Simulation summary

At the LDA level, a neutral Nb vacancy (V_{Nb}) (site 4 of 4) in TaNb4TiC6 (P1) (36-atom host supercell) shows a density of states within about 0.4 eV of the Fermi level of 0.309 states/eV per atom.

At the PBEsol level, Cr15Ge (Pm-3m) shows a density of states within about 0.4 eV of the Fermi level of 0.733 states/eV per atom, a spin polarisation near the Fermi level of -0.24 % and a largest spin moment on one atom of 0.101 μB.

At the HISS level, InFe2Si (P4/mmm) (treated as non-magnetic) shows a density of states within about 0.4 eV of the Fermi level of 0.247 states/eV per atom.

At the r2SCAN level, Pt2Si (P31m) shows a density of states within about 0.4 eV of the Fermi level of 0.173 states/eV per atom.

According to rev-vdW-DF2, a neutral Ta-on-Sn antisite in TaSn2Pt2Se10 (P-3m1) (45-atom cell) has a density of states within about 0.4 eV of the Fermi level of 0.259 states/eV per atom.

At the optB86b-vdW level, B2 IrAl (Pm-3m) (remark: doubtful: the average over energy may be far from the value at the Fermi level itself, and can even change the other way) shows a density of states within about 0.4 eV of the Fermi level of 0.378 states/eV per atom.

At the r2SCAN level, Al2InIr3 (P4/mmm) (remark: doubtful) shows a density of states within about 0.4 eV of the Fermi level of 0.239 states/eV per atom.

According to r2SCAN, a neutral vanadium vacancy (Vac_{V}) in ZnIr3V2 (P4/mmm) (24-atom host supercell) has a density of states within about 0.4 eV of the Fermi level of 0.695 states/eV per atom.

According to HSE06, P on the As site (P_{As}) in CoSc2As (Amm2) (1 in every 6 substituted) has a density of states within about 0.4 eV of the Fermi level of 0.201 states/eV per atom.

According to MS-PBEl, PtTi3Si4 (Pm) has a density of states within about 0.4 eV of the Fermi level of 0.560 states/eV per atom.

At the PBEsol level, Zn substituting for Al (next to 5 As and 1 P) in GaAl6P3As4 (C2/m) (1 in 18) shows a density of states within about 0.4 eV of the Fermi level of 0.388 states/eV per atom.

At the PBEsol level, a neutral Co vacancy (V_{Co}) in Ga2Co2Sr (I4/mmm) (25-atom host supercell) shows a density of states within about 0.4 eV of the Fermi level of 0.778 states/eV per atom.

At the rVV10 level, WNb2S6 (C2/m) shows a density of states within about 0.4 eV of the Fermi level of 0.362 states/eV per atom.

According to PBEsol, Ce on the Nb site (Ce_{Nb}) in Nb2Cu3O8 (P-1) (1 in every 4 substituted) (remark: not the ground state) has a density of states within about 0.4 eV of the Fermi level of 0.320 states/eV per atom and a largest spin moment on one atom of 0.522 μB.

At the PBEsol level, a neutral Co vacancy (V_{Co}) (site 2 of 6) in Co12Mo2WNb (Imm2) (32-atom host supercell) shows a density of states within about 0.4 eV of the Fermi level of 0.940 states/eV per atom, a spin polarisation near the Fermi level of -2.58 %, a net spin moment of the cell of 2.501 μB and a largest spin moment on one atom of 0.259 μB.

At the optB88-vdW level, W on the Ru site (W_{Ru}) in B2 AlRu (1 in every 32 substituted) shows a density of states within about 0.4 eV of the Fermi level of 0.715 states/eV per atom.